Simulation summary

Crystal, Symmetry, Method, Result
tetragonal HfFeCoB₂, I-4m2, r²SCAN, interband contribution to ε2 at 0.5 eV 42; interband contribution to ε2 at 0.75 eV 49; interband contribution to ε2 at 1 eV 41; interband contribution to ε2 at 1.25 eV 31; interband contribution to ε2 at 1.5 eV 25; interband contribution to ε2 at 2 eV 20
tetragonal LaRu₂SnP, P4/nmm, r²SCAN, interband contribution to ε2 at 0.5 eV 49; interband contribution to ε2 at 0.75 eV 23; interband contribution to ε2 at 1 eV 22; interband contribution to ε2 at 1.25 eV 27; interband contribution to ε2 at 1.5 eV 28; interband contribution to ε2 at 2 eV 20
trigonal La₃N₂Se, P-3m1, r²SCAN, interband contribution to ε2 at 0.5 eV 0.42; interband contribution to ε2 at 0.75 eV 8.0; interband contribution to ε2 at 1 eV 17; interband contribution to ε2 at 1.25 eV 5.1; interband contribution to ε2 at 1.5 eV 2.6; interband contribution to ε2 at 2 eV 0.64
orthorhombic MnCo₄Zn₂, Cmmm, r²SCAN, interband contribution to ε2 at 0.5 eV 70; interband contribution to ε2 at 0.75 eV 41; interband contribution to ε2 at 1 eV 31; interband contribution to ε2 at 1.25 eV 26; interband contribution to ε2 at 1.5 eV 22; interband contribution to ε2 at 2 eV 20
LuOsB4, Pbam, r²SCAN, interband contribution to ε2 at 0.5 eV 36; interband contribution to ε2 at 0.75 eV 25; interband contribution to ε2 at 1 eV 19; interband contribution to ε2 at 1.25 eV 17; interband contribution to ε2 at 1.5 eV 14; interband contribution to ε2 at 2 eV 12
Sr2NiSi3, Pmm2, r²SCAN, interband contribution to ε2 at 0.5 eV 14; interband contribution to ε2 at 0.75 eV 14; interband contribution to ε2 at 1 eV 16; interband contribution to ε2 at 1.25 eV 14; interband contribution to ε2 at 1.5 eV 13; interband contribution to ε2 at 2 eV 8.9
LaRuP2, P21/m, r²SCAN, interband contribution to ε2 at 3 eV 9.5; interband contribution to ε2 at 5 eV 9.2
tetragonal Th₂Pd, I4/mcm, r²SCAN, interband contribution to ε2 at 3 eV 9.8; interband contribution to ε2 at 5 eV 7.3